ErHCl (R$\bar{3}$m)
functional: r²SCAN+rVV10
states at the Fermi level: 0.15 per eV per atom

orthorhombic GdScO$_{3}$(001) with a full-Heusler Co$_{2}$FeAl(110) overlayer
functional: r²SCAN+rVV10
shortest distance across: 1.92 Å
interface dipole: 1.34 eV

Rh$_{3}$Ti$_{2}$Sc (P4/mmm)
functional: r2SCAN
absorption of a small sphere in water (400 to 700 nm): 12 μm²/μm³
absorption of a small sphere in water (700 to 1350 nm): 5.9 μm²/μm³

Pd$_{7}$MgAs$_{2}$(001) surface (I4/mmm)
functional: RPBE
adsorption energy of H by RPBE: -0.28 eV
adsorption energy of S by RPBE: -0.683 eV
adsorption energy of H less that of S by RPBE: 0.40 eV